{"formula": "HfO2", "case": "migration of the Mo interstitial, monoclinic, +2 charge state, unpaired electrons: 2", "xc": "RPA+ on HSE06's orbitals", "remark": "this method missed its lab check", "migration energy along the [1 0 1] direction [eV]": 3.02}
{"formula": "BeO", "case": "O vacancy diffusion, wurtzite, +2 charge state", "xc": "HSE", "remark": "not checked against measurements", "E_mig for one 2.69 Å hop (second-shortest jump length) [eV]": 2.49}